First-principles data

Calculations on ordered ScSi₀.₅Ge₀.₅S₃ (space group R3) with optPBE-vdW yield a calculated E_gap of 1.26 eV.
With DFT-r2SCAN, we obtain for PdHfSi (space group Pnma) an electronic density of states at the Fermi level N(E_F) of 0.058 per eV per atom.
Calculations on SrTi(AsO4)2 (space group C2/m) with r2SCAN with spin–orbit coupling yield a spin-orbit-induced spin splitting in the valence band of 0.00 meV, a valence-band spin-splitting strength α_v of 0.00 eV Å, a magnitude of the conduction-band spin splitting of 0.00 meV and a spin-splitting coefficient α_CB of 0.00 eV Å.
Calculations on SnCaTeO₆ (space group P312) (temp. 600 K) with DFT-r2SCAN yield a single-grain lattice thermal conductivity κ_l (a axis, 100 nm grain) of 4.6 W/(m K), an intragranular κ_lat along the b axis (grain size 100 nm) of 4.6 W/(m K) and a c-axis κ_ph within one 100 nm crystallite of 2.0 W/(m K).
Calculations on InCuMg₂ (space group P6₃/mmc) with DFT-r2SCAN yield a shortest Cu–In distance of 2.64 Å and a shortest Mg–Cu distance of 2.78 Å.
With DFT-r2SCAN, we obtain for Ni₄FeLa (space group P6̄m2) a real dielectric function ε_1(633 nm) of -7.4 and an imaginary part of the dielectric constant at a wavelength of 633 nm of 26.
With DFT-r2SCAN, we obtain for MgBaB₂O₅ (space group P2₁/c) (temp. 300 K) a heat-carrier mean free path (median) of 21 nm, a v_median of heat-carrying phonons of 2.4 km s⁻¹ and a κ-weighted median phonon relaxation time of 7.0 ps.
Calculations on BaSm2Sc2O7 (space group P42/mnm) with DFT-r2SCAN yield a compression modulus of 149 GPa.